tetragonal Ni₇Al (I4/mmm), gap: HSE06 | PBEsol, with independent particles | thickness needed to block 193 nm light to OD 3: 56 nm | film refractive index at 193 nm: 1.35 | film extinction coefficient at 193 nm: 1.97
monoclinic TlCrP₂O₇ (P2₁/c) | r2SCAN+U | density: 4.86 g/cm³ | energy above the convex hull of competing phases: -54 meV/atom